Computed values

TeO2 in P42/mbc by r2SCAN+rVV10 => unit cell volume 383.3 Å³, number of atoms in the cell 24
Ti₂CuAl₅ in Pmmm by PBEsol => unit cell volume 118.3 Å³, number of formula units Z 1